[DFT (r2SCAN)] HfZr3O in #221: conventional cell volume = 93.20 Å³, number of atoms in the cell = 5
[DFT (PBEsol)] Sc3BiS6 in #11: cell volume = 404.6 Å³, number of atoms in the cell = 20
[DFT (PBE)] Ge3Si3N8 in C2: volume of the unit cell = 298.1 Å³, number of formula units Z = 2
[DFT (PBEsol)] Sr2Mg3O5 in #71: unit cell volume (20 atoms) = 256.1 Å³
[MS1] ZrPdSn in F-43m: volume of the unit cell = 254.1 Å³, number of atoms in the cell = 12
[vdW-DF-cx] LiZrRuBi in #216: unit cell volume = 279.7 Å³, number of atoms in the cell = 16, volume per atom = 17.48 Å³
[DFT (PBEsol)] Hf2WAl2Ga in #12: volume of the unit cell (12 atoms) = 204.2 Å³
[HSEsol] Ag4MgCd8In3Se15I in Pm: cell volume V (Z = 1) = 891.5 Å³
[DFT (r2SCAN)] Mn5FeGa2 in #115: unit cell volume = 104.7 Å³, number of formula units Z = 1
[DFT (r2SCAN)] UPd2Sn2 in #139: conventional cell volume = 223.1 Å³, number of formula units Z = 2
[DFT (r2SCAN)] Ca2Pt4GaSn3 in #115: unit cell volume (Z = 1) = 214.3 Å³
[DFT (PBEsol)] HfSi2C3 in #186: cell volume (12 atoms) = 144.4 Å³
[DFT (PBEsol)] KCu3S2 in #12: unit cell volume (Z = 4) = 413.0 Å³, volume per atom = 17.21 Å³
[Stillinger-Weber (force field)] CdZn3S2Te2 in R3m: cell volume (hexagonal axes) = 599.8 Å³, number of atoms in the cell = 24, volume per atom = 24.99 Å³
[DFT (PBEsol)] W2CSi in #187: cell volume V (Z = 1) = 49.72 Å³
[DFT (LDA)] Cs2PtC2 in #164: cell volume (Z = 1) = 134.5 Å³
[SevenNet-0+D3(BJ) (machine-learned potential)] KScSe2 in #166: cell volume (hexagonal axes) = 306.4 Å³, number of atoms in the cell = 12
[r2SCAN+U] Sr2FeRuO6 in #123: unit cell volume (Z = 1) = 121.5 Å³, volume per atom = 12.15 Å³
[HISS] CdHfN2 in #156: unit cell volume (Z = 1) = 53.83 Å³
[DFT (r2SCAN)] Mn2CuB2 in #65: unit cell volume (10 atoms) = 95.60 Å³, volume per atom = 9.560 Å³
[r2SCAN+U] Na4Mn2Si3O10 in C2/c: unit cell volume (76 atoms) = 962.9 Å³
[PET-OMat-S (machine-learned potential)] Cd4Se3S in #215: volume of the conventional unit cell = 231.4 Å³, number of atoms in the cell = 8, volume per atom = 28.93 Å³
[HSE06+D3] Be2TeSe in #160: volume of the unit cell (hexagonal axes) = 225.5 Å³, number of formula units Z = 3
[r2SCANh] MgZn3Se4 in #121: conventional cell volume (16 atoms) = 377.3 Å³, volume per atom = 23.58 Å³
[HSE12s] TaPtNi2 in #123: unit cell volume = 52.65 Å³, number of formula units Z = 1
[PET-MAD-S 1.6 (machine-learned potential)] YGa2 in P6/mmm: unit cell volume = 62.06 Å³, number of atoms in the cell = 3, volume per atom = 20.69 Å³
[DFT (PBEsol)] Zn2HfGeO6 in #146: unit-cell volume (hexagonal axes) = 314.4 Å³, number of formula units Z = 3
[DFT (r2SCAN)] BaMgBiH in #156: unit cell volume = 107.6 Å³, number of formula units Z = 1
[DFT (r2SCAN)] Na2YBiSe4 in #10: unit cell volume = 210.3 Å³, number of atoms in the cell = 8, volume per atom = 26.29 Å³
[DFT (r2SCAN)] FeCoSi in C2/m: cell volume V (24 atoms) = 257.0 Å³, volume per atom = 10.71 Å³
[SevenNet-0 (machine-learned potential)] Hf2MoSi6 in #21: unit-cell volume = 273.0 Å³, number of atoms in the cell = 18, volume per atom = 15.16 Å³
[r2SCAN+U] CuFeHf2O6 in #7: unit cell volume = 978.4 Å³, number of atoms in the cell = 80, volume per atom = 12.23 Å³